DFT results

We ran r²SCAN on marcasite cobalt disulfide and found that its C_abs/V of a small sphere in water (400–700 nm) is 10 μm²/μm³ and its C_abs/V of a small sphere in water (700–1350 nm) is 9.8 μm²/μm³.
We ran r²SCAN on ordered Au₃In₀.₇₅Ga₀.₂₅ (space group P4/mmm, No. 123) and found that its C_abs/V of a small sphere in water (400–700 nm) is 24 μm²/μm³ and its C_abs/V of a small sphere in water (700–1350 nm) is 2.7 μm²/μm³.